First-principles data

With r²SCAN, we obtain for Y4NiGa3 in Pmm2 a field gradient Vzz (Ni) of -3.61 ×10²¹ V/m², a field gradient's asymmetry (Ni) of 0.18, a quadrupole coupling size (Ni) of 14.1 MHz and a highest NQR line (Ni) of 7.11 MHz.

Calculations on Rb5AuO2Te in P4/mmm with r2SCAN+rVV10 yield a distance to the next valence band of 0.00 eV.

With HSE06 + spin-orbit coupling, we obtain for p-type conduction in ZnTa2O6 (zinc tantalate) in Pbcn a Seebeck coefficient at 300 K (doping 1e+18 per cm³) of 688 μV/K, a Seebeck coefficient at 300 K (doping 1e+19 per cm³) of 490 μV/K, a Seebeck coefficient at 300 K (doping 1e+20 per cm³) of 299 μV/K and a Seebeck coefficient at 300 K (doping 1e+21 per cm³) of 141 μV/K.

Calculations on CsCo2P2 in I4/mmm with r²SCAN yield an absorption of a small sphere in water (400 to 700 nm) of 19 μm²/μm³ and an absorption of a small sphere in water (700 to 1350 nm) of 6.4 μm²/μm³.

With SCAN, we obtain for corundum-type Ti2O3 in R-3c an isotropic shear modulus of 95.2 GPa, an isotropic Young's modulus of 251 GPa, an isotropic Poisson's ratio of 0.321, an elastic constant C11 of 356 GPa, an elastic constant C12 of 164 GPa and an elastic constant C13 of 187 GPa. In experiments on it, the shear modulus is 94.5 GPa and the Poisson's ratio is 0.302 (α-Al2O3 type, 296 K, Hill average of single-crystal constants, ultrasonic pulse).

Calculations on Sr2LaFeO6 in Fm-3m with BLYP (remark: not the ground state) yield a volume of 14.9 Å³ per atom.

Calculations on C2H3P in Cmc21 with rVV10 (remark: doubtful: two programs disagree under rVV10) yield a volume of 13.0 Å³ per atom.

Calculations on Ca3SnF2 in Pnma with r²SCAN yield a density of 3.35 g/cm³, an energy above competing phases of 8 meV/atom and a cohesive energy of 4.38 eV/atom.

Calculations on Cs2KAg3O6 in C2/m with GGA-PBEsol (remark: doubtful) yield a hole mass (harmonic mean over directions) of 1.915 m_e.

With PET-OMAD-S (machine-learned potential), we obtain for ordered Mg0.25Cd0.5Zn0.25Te in R3m (-0.75% biaxial strain in the (0001) plane) a volume of 32.1 Å³ per atom.

Calculations on chalcopyrite BeCN2 with the study of doping limits (r2SCAN, against HSE06's band edges) yield a p-type doping limit above the valence-band top of 0.19 eV and a n-type doping limit below the conduction-band bottom of 1.88 eV.

With r2SCAN+U shifted to the HSE06 gap, we obtain for K2MgMnF6 in Fm-3m an onset of direct absorption at 10 per μm of 9.16 eV, a direct absorption at 589 nm of 0.00 per μm and an efficiency of an ideal solar cell 0.5 μm thick by direct absorption of 0.0 %.